Formula; Space group; Case; Theory; Remark; Result; measured
Co₅Ir₂Pt₃; #156; +1.5% biaxial strain in the (0001) plane; r2SCAN; doubtful; elastic strain energy 7.971 meV atom⁻¹; -
ZnGeAs2; Pna21; -; r²SCAN+D3(BJ); -; calculated energy band gap 0.68 eV; ZnGeAs2 (chalcopyrite, I-42d): band gap = 1.15 eV (at Γ)
ordered AlP₀.₅As₀.₅; #12; neutral Al vacancy (VAl) (next to 2 Al, 2 As and 4 P), 32-atom cell, from the pure elements; HSE06; doubtful: it includes the strain energy of another functional's geometry; energy of formation 2.13 eV; -
Ba₃BrCl₅; #38; -; PBEsol; -; volume per atom 29.1 Å^3/atom; -
F₆FrNb; #132; -; r2SCAN; -; "shortest Nb–F distance 1.90 Å; shortest Fr–F distance 3.03 Å"; -
CuZn7Ta16O48; C2/m; -; r²SCANh; the magnetic order is undecided; "maximum local magnetic moment 0.77 μB; net magnetization 0.01 T"; -
Br₈K₂TlU; #10; -; r²SCAN+U; -; "hull distance 89 meV atom⁻¹; mass per unit volume 4.08 g/cm³"; -
BaHf₄Se₈; #166; -; r²SCAN+rVV10; -; "zz component of the Ba electric-field-gradient tensor in its principal axis system -7.93 ×10²¹ V/m²; asymmetry parameter of the electric field gradient at Ba 0.00; magnitude of e²qQ/h at the Ba site 45.3 MHz; highest nuclear quadrupole resonance frequency of barium 22.6 MHz"; -
ordered Ta₀.₇₅Nb₀.₂₅W₂; #156; neutral Ta vacancy (VTa) (next to 1 Nb and 7 W), 36-atom cell; SCAN; -; mean density of states in a window of roughly ±0.4 eV centred on EF 0.512 states/eV per atom; -
AsLa₆Si₂Te₃; #12; -; r²SCAN+rVV10; metallic, and in good metals electrons carry most of the heat; "K/μ 1.72; longitudinal wave velocity 4.32 km s⁻¹; shear sound velocity 2.47 km s⁻¹; Debye sound velocity vD 2.75 km s⁻¹; Debye temperature 257 K; κ_min 0.51 W/(m·K)"; -
Au₄SnZn₄; #87; -; r2SCAN; -; "average Bader charge of Au -0.59 e; average Bader charge of Zn 0.47 e; average Bader charge of Sn 0.51 e"; -
BaIn₆La₅; #10; -; r2SCAN; -; "optical absorption per unit volume of a small spherical particle in water between 400 and 700 nm 18 μm²/μm³; optical absorption per unit volume of a small spherical particle in water between 700 and 1350 nm 4.6 μm²/μm³"; -